First-principles data

## Ca1 Gd2 O4 (Pnma, no. 62)
DFT (r2SCAN) results
magnetic moment: 0.00 μB/formula unit

## Bi2 N5 Zr6 (R-3m, no. 166)
r²SCAN+rVV10 results
total spin moment: 0.00 μB/formula unit

## Be4 Cd1 Te5 (I-4m2, no. 119)
r²SCAN+rVV10 results
magnetic moment per formula unit: 0.00 μB

## N1 Sb1 Th1 (C2/m, no. 12)
r²SCAN+rVV10 results
total spin moment: 0.00 μB per formula unit

## Ga1 Li1 Po2 (P-4m2, no. 115)
r²SCAN+rVV10 results
magnetic moment: 0.00 μB per formula unit

## orthorhombic VIr
r²SCAN+D3 results
magnetic moment: 0.00 μB per formula unit

## As1 Au2 Na1 P2 (C2/c, no. 15)
r²SCAN+rVV10 results
net moment: 0.00 μB per formula unit

## Ge3 Si1 Sn8 (P-4, no. 81)
DFT (r2SCAN) results
magnetic moment: 0.00 μB per formula unit

## Heusler TiCo2Al
hybrid DFT (HSE06) results
remark: doubtful
net moment: 1.0 μB per formula unit

## hexagonal YMnO3 (P63cm, no. 185)
PBE0 results
total spin moment: 1.33 μB/formula unit

## MoFeSi (Ama2)
DFT (r2SCAN) results
magnetic moment: 0.00 μB/formula unit

## Lu1 Ni2 O6 Ta1 (R3, no. 146)
CAM-B3LYP results
net magnetic moment per formula unit: 0.00 μB